DFT results

Formula	Space group	System	Method	Remark	Result
La3UZr2N6	C2/m	-	DFT-r2SCAN	-	net spin moment 0.00 μ_B/atom
CsAgI2	Pcca	-	r2SCAN+rVV10	-	calculated electronic band gap 2.52 eV
Bi3Ga5O12	Ia-3d	-	DFT-r2SCAN	-	principal component of the electric field gradient at the bismuth site -18.3 ×10²¹ V/m²; asymmetry parameter of the electric field gradient at Bi 0.68; magnitude of the Bi quadrupole coupling constant 186 MHz; highest nuclear quadrupole resonance frequency of bismuth 29.9 MHz; principal component of the electric field gradient at the oxygen site 5.18 ×10²¹ V/m²; asymmetry parameter of the electric field gradient at O 0.46
hexagonal Nd2O3(0001) with a face-centered cubic Au(111) overlayer	-	-	r2SCAN+rVV10 with HSE06 band edges	this method failed a lab check: a barrier's change between two metals on one substrate; 4f levels left out	Ec − EF at the interface 2.84 eV; EF − Ev at the interface 2.43 eV
polar orthorhombic hafnium oxide	-	diffusion of interstitial B, triply positive	DFT-r2SCAN	this method missed its lab check	migration energy barrier in the [0 0 1] direction 0.71 eV
InGeTe3	P-31m	-	N12-SX	-	calculated lowest direct bandgap 1.268 eV
Ba4Si23	Pm-3n	(211) surface, ending in half a plane of Si over BaSi3 and, on the other side, ending in half a plane of Si over Si and Ba2Si3	DFT-r2SCAN	-	surface energy averaged over both terminations 0.56 J/m²; mean tensile surface stress τ (in-plane average) 1.1 N/m
In8Te12S3	C2/c	-	r2SCAN+rVV10	-	mean Bader atomic volume of indium 20.8 Å^3; mean Bader atomic volume of tellurium 39.9 Å^3; mean Bader atomic volume of sulfur 28.5 Å^3